First-principles data

With r2SCAN+rVV10, we obtain for chalcopyrite BeSiP$_2$ a cell volume (Z = 4) of 265.6 Å³ and a volume per atom of 16.60 Å³. Calculations on Ca$_3$AuGa$_3$Sn$_2$ (No. 189) with r²SCAN yield a cell volume (9 atoms) of 209.1 Å³ and a volume per atom of 23.23 Å³. With HSE06, we obtain for Zn$_4$S$_2$SeTe (No. 5) a cell volume of 364.5 Å³ and a number of atoms in the cell of 16. With HSE06, we obtain for indium oxyfluoride (No. 70) a cell volume (Z = 16) of 605.3 Å³. Calculations on Hf$_2$Ta$_3$NbW$_2$Si$_4$ (No. 6) with r²SCAN yield a cell volume of 193.8 Å³, a number of formula units Z of 1 and a volume per atom of 16.15 Å³. Calculations on SnPtSe4 (P2/m) with rev-vdW-DF2 yield a cell volume (Z = 1) of 139.8 Å³ and a volume per atom of 23.29 Å³. Calculations on P$_2$NBr$_7$ (No. 38) with r2SCAN+D4 yield a cell volume (Z = 2) of 701.6 Å³. Calculations on Sn$_3$PbSSe$_2$Te (No. 139) with PBEsol yield a cell volume (32 atoms) of 881.0 Å³ and a volume per atom of 27.53 Å³. With PET-MAD-S 1.6+D3(BJ) (machine-learned potential), we obtain for SnSSe (No. 12) a cell volume (12 atoms) of 294.5 Å³ and a volume per atom of 24.54 Å³. Calculations on B2 ZrRu with PBEsol yield a cell volume of 33.66 Å³ and a number of atoms in the cell of 2. With r2SCAN+rVV10, we obtain for Na2LuInO4 (R-3m) a cell volume (hexagonal axes, 24 atoms) of 301.2 Å³ and a volume per atom of 12.55 Å³. Calculations on V5Sn (Cmmm) with PET-MAD-S 1.6 (machine-learned potential) yield a cell volume (12 atoms) of 174.3 Å³. Calculations on Zn2InGaAl2O8 (C2/m) with SevenNet-l3i5 (machine-learned potential) yield a cell volume of 304.6 Å³, a number of formula units Z of 2 and a volume per atom of 10.88 Å³. With PET-OMat-S (machine-learned potential), we obtain for Ti$_4$V$_2$CN (No. 164) a cell volume (Z = 1) of 105.2 Å³. With LDA, we obtain for ZnSe (P4/nmm) a cell volume of 82.09 Å³ and a number of atoms in the cell of 4. Calculations on Ag$_2$GeS$_2$Te (No. 44) with PBEsol yield a cell volume (Z = 2) of 292.0 Å³. Calculations on MnPt$_5$ (No. 123) with r²SCAN yield a cell volume of 90.30 Å³, a number of formula units Z of 1 and a volume per atom of 15.05 Å³. With r2SCAN+rVV10, we obtain for hexagonal close-packed ruthenium metal a cell volume of 26.92 Å³ and a number of atoms in the cell of 2. Calculations on W3MoSe5STe2 (Pm) with r2SCAN+D3(BJ) yield a cell volume of 258.3 Å³ and a number of atoms in the cell of 12. Calculations on wolframite-type magnesium molybdate with SCAN+rVV10 yield a cell volume (12 atoms) of 128.7 Å³. Calculations on Ti3InO (Cmcm) with PET-MAD-S 1.6 (machine-learned potential) yield a cell volume of 298.5 Å³ and a number of formula units Z of 4. Calculations on PbSnSe$_2$ (No. 166) with PET-MAD-S 1.6 (machine-learned potential) yield a cell volume (hexagonal axes) of 342.7 Å³ and a number of atoms in the cell of 12. With r2SCANh+SOC, we obtain for Hg2Zn5S5Te2 (R3m) a cell volume (hexagonal axes, 42 atoms) of 996.0 Å³ and a volume per atom of 23.71 Å³. Calculations on Ba$_2$OsO$_6$ (No. 225) with r²SCAN yield a cell volume (Z = 4) of 553.3 Å³. With r²SCAN, we obtain for yttrium monotelluride (No. 194) a cell volume (8 atoms) of 235.2 Å³ and a volume per atom of 29.40 Å³. Calculations on chalcopyrite cadmium tin arsenide with PBEsol yield a cell volume (Z = 4) of 448.7 Å³. Calculations on TaCoSi (No. 216) with PET-OMat-S (machine-learned potential) yield a cell volume (12 atoms) of 178.3 Å³ and a volume per atom of 14.86 Å³. Calculations on Zr$_2$W$_3$B$_3$ (No. 11) with r²SCAN yield a cell volume of 840.3 Å³ and a number of atoms in the cell of 64. Calculations on La2PbSnO6 (P4/mmm) with MACE-MPA-0 (machine-learned potential) yield a cell volume (10 atoms) of 156.4 Å³ and a volume per atom of 15.64 Å³. With PET-OMat-S (machine-learned potential), we obtain for sodium tetrafluoroaurate (No. 140) a cell volume (Z = 4) of 355.1 Å³. With r²SCAN, we obtain for PtAlSi (No. 216) a cell volume of 195.0 Å³ and a number of atoms in the cell of 12. With r2SCAN+SOC, we obtain for Zr2Te (P63/mmc) a cell volume of 147.4 Å³, a number of formula units Z of 2 and a volume per atom of 24.56 Å³.